Computed values

With r2SCAN meta-GGA, we obtain for Ba3Br2F4 (space group I4/mmm) an electron effective mass m* of 0.61 m_e.
With r2SCAN+rVV10, we obtain for C8H7CuIN3 (space group P-1) an electron effective mass m* of 9.30 m_e.
Calculations on CrCl3·6H2O (space group C2/c) with r2SCAN+U+rVV10 yield an electron effective mass m* of 11.00 m_e.
With r2SCAN+U, we obtain for the magnesium cobalt vanadium oxide Mg30CoVO32 (space group P4/mmm) an electron effective mass m* of 12.00 m_e.
With r2SCAN+rVV10, we obtain for KAtBr2 (space group R-3m) an electron effective mass m* of 0.64 m_e.
With r2SCAN meta-GGA, we obtain for K2LaAtO6 (space group Fm-3m) an electron effective mass m* of 0.45 m_e.
Calculations on the cesium holmium erbium sulfide Cs3HoEr2S6 (space group C2/m) with r2SCAN+rVV10 yield an electron effective mass m* of 0.46 m_e.
Calculations on Co2GeS4 (space group I-42m) with HSE06 hybrid DFT (remark: doubtful: it relaxed to a cell whose proportions differ from the given one's by over 8%) yield an electron effective mass m* of 1.45 m_e.
With HSE06 hybrid DFT, we obtain for the cadmium zinc selenide Cd2Zn3Se5 (space group I-4m2) (+3.6% biaxial strain in the (001) plane) an electron effective mass m* of 0.12 m_e.
Calculations on the sodium cadmium hafnium oxide Na2CdHfO4 (space group P2/m) with r2SCAN meta-GGA yield an electron effective mass m* of 0.39 m_e.
Calculations on the gallium aluminum oxide Ga3AlO6 (space group P2_1/m) (carriers: electrons) with HSE06 with spin-orbit coupling where it matters, over all directions yield an electron effective mass m* of 0.32 m_e.
With r2SCAN+rVV10, we obtain for C12H9Cl2CuN3S (space group Cc) an electron effective mass m* of 9.50 m_e.
Calculations on C26H24N2O6 (space group P-1) with r2SCAN+rVV10 yield an electron effective mass m* of 6.20 m_e.
Calculations on Ge2SO3 (space group P2_1) with DFT-LDA yield an electron effective mass m* of 0.42 m_e.
With r2SCAN meta-GGA, we obtain for Ac2CuP2O (space group C2/m) an electron effective mass m* of 0.39 m_e.
With r2SCAN+rVV10, we obtain for the rubidium potassium gold phosphide RbKAu4P2 (space group I-4m2) an electron effective mass m* of 0.40 m_e.
Calculations on the rubidium gold germanide Rb3AuGe4 (space group Pmmn) with r2SCAN meta-GGA yield an electron effective mass m* of 0.58 m_e.
With r2SCAN meta-GGA, we obtain for the sodium calcium rhodium hydride NaCaRhH6 (space group F-43m) an electron effective mass m* of 0.53 m_e.
With MS-PBEl, we obtain for SrBi2In2O7 (space group R32) an electron effective mass m* of 1.41 m_e.
Calculations on the potassium terbium scandium telluride K2TbScTe4 (space group P2/m) with r2SCAN+rVV10 yield an electron effective mass m* of 0.68 m_e.
With DFT (PBEsol), we obtain for Cd2YAsO6 (space group R3) an electron effective mass m* of 0.28 m_e.
Calculations on Tl2CrO4 (space group C2/m) with r2SCAN meta-GGA yield an electron effective mass m* of 2.40 m_e.
With r2SCAN meta-GGA, we obtain for the yttrium bismuth neptunium oxide Y2BiNpO8 (space group Cmmm) an electron effective mass m* of 1.10 m_e.
With rVV10, we obtain for Sr5SSe4 (space group I4/mmm) (remark: doubtful) an electron effective mass m* of 0.39 m_e.
With r2SCAN+U, we obtain for CsTlUCl6 (space group P-31c) an electron effective mass m* of 27.00 m_e.
With r2SCAN meta-GGA, we obtain for indium monosulfide (space group Pnnm) an electron effective mass m* of 0.39 m_e. Measurements on it find an electron mass of 0.4 m_e (orthorhombic).
Calculations on the rubidium lead manganese chloride RbPbMnCl5 (space group C2/c) with r2SCAN+U+rVV10 yield an electron effective mass m* of 2.30 m_e.
With r2SCAN meta-GGA, we obtain for the sodium scandium indium oxide Na3Sc2InO6 (space group C2/m) an electron effective mass m* of 0.50 m_e.
With r2SCAN meta-GGA, we obtain for RbNaPtH6 (space group P312) an electron effective mass m* of 0.97 m_e.
With r2SCAN+rVV10, we obtain for CuP4S3I (space group Cmce) an electron effective mass m* of 2.10 m_e.
Calculations on the sodium protactinium uranium nitride Na4PaU3N8 (space group R-3m) with r2SCAN meta-GGA yield an electron effective mass m* of 5.60 m_e.
Calculations on the sodium palladium chromium oxide Na2PdCr2O8 (space group P-1) with r2SCAN meta-GGA yield an electron effective mass m* of 2.00 m_e.